{"compound": "Hf₃Au₂N₂", "space_group": "#156", "method": "r2SCAN", "unit cell volume (7 atoms) [Å³]": 105.9}
{"compound": "La₂GaSi", "space_group": "#26", "method": "HSE06", "volume of the unit cell (8 atoms) [Å³]": 215.1}
{"compound": "Ti2Ir3Al", "space_group": "P4/mmm", "method": "PET-OMat-S (machine-learned potential)", "unit cell volume (6 atoms) [Å³]": 87.88}
{"compound": "Ta₄MoC₄", "space_group": "#87", "method": "r2SCAN", "cell volume (Z = 2) [Å³]": 214.2}
{"compound": "CaPd₂Si₂", "space_group": "#139", "method": "PBE", "conventional cell volume (Z = 2) [Å³]": 177.1}
{"compound": "Sr₂Pd₄As₃Sb", "space_group": "#115", "method": "PET-OMat-S (machine-learned potential)", "unit cell volume [Å³]": 212.9, "number of formula units Z": 1, "volume per atom [Å³]": 21.29}
{"compound": "Cu₂P₈Se₃Br₂", "space_group": "#57", "method": "r²SCAN+rVV10", "volume of the unit cell [Å³]": 1443, "number of atoms in the cell": 60}
{"compound": "Mg₂YBiO₆", "space_group": "#146", "method": "r2SCAN", "unit cell volume (hexagonal axes) [Å³]": 365.2, "number of atoms in the cell": 30}
{"compound": "YCo4Ga", "space_group": "Cmmm", "method": "r2SCAN", "volume of the conventional unit cell (Z = 2) [Å³]": 174.0}
{"compound": "chalcopyrite LiGaSe₂", "method": "r2SCAN", "volume of the conventional unit cell [Å³]": 373.4, "number of formula units Z": 4}
{"compound": "SrMnNiGe2", "space_group": "I-4m2", "method": "PBEsol", "cell volume V (Z = 2) [Å³]": 178.4}
{"compound": "Sr₂Zn₂GeSn", "space_group": "#187", "method": "HSE12s", "unit cell volume (6 atoms) [Å³]": 161.2}
{"compound": "Sr₇Bi₂F₁₀", "space_group": "#139", "method": "r2SCAN", "volume of the unit cell [Å³]": 767.6, "number of formula units Z": 2}
{"compound": "SnO₂", "space_group": "#44", "method": "HSE06", "unit cell volume (18 atoms) [Å³]": 214.6}
{"compound": "Pb₃S₂Te", "space_group": "#71", "method": "r2SCAN", "conventional cell volume (Z = 2) [Å³]": 353.0}
{"compound": "NaHgFeF₆", "space_group": "#150", "method": "PBE+U", "volume of the conventional unit cell [Å³]": 398.0, "number of formula units Z": 3}
{"compound": "Zn₃As₂", "space_group": "#137", "method": "vdW-DF-cx", "unit cell volume [Å³]": 805.6, "number of atoms in the cell": 40}
{"compound": "AgLiBi₂O₆", "space_group": "#146", "method": "MACE-MPA-0 (machine-learned potential)", "unit cell volume (hexagonal axes) [Å³]": 407.0, "number of atoms in the cell": 30}
{"compound": "Fe₂VAl", "space_group": "#63", "method": "r2SCAN", "volume of the unit cell [Å³]": 181.6, "number of formula units Z": 4, "volume per atom [Å³]": 11.35}
{"compound": "MnIn(PO4)2", "space_group": "P-1", "method": "r²SCAN+U", "unit cell volume [Å³]": 138.1, "number of formula units Z": 1}
{"compound": "NiSnF₆", "space_group": "#148", "method": "r²SCAN+rVV10", "unit cell volume (hexagonal axes) [Å³]": 296.1, "number of formula units Z": 3}
{"compound": "BaTiPt₄", "space_group": "#216", "method": "PET-OMat-S (machine-learned potential)", "unit cell volume [Å³]": 466.4, "number of formula units Z": 4, "volume per atom [Å³]": 19.43}
{"compound": "MgAl₂Te₄", "space_group": "#82", "method": "HSEsol", "volume of the conventional unit cell [Å³]": 444.4, "number of formula units Z": 2, "volume per atom [Å³]": 31.74}
{"compound": "CaTiN₂", "space_group": "#59", "method": "r2SCAN", "unit cell volume (8 atoms) [Å³]": 106.8, "volume per atom [Å³]": 13.35}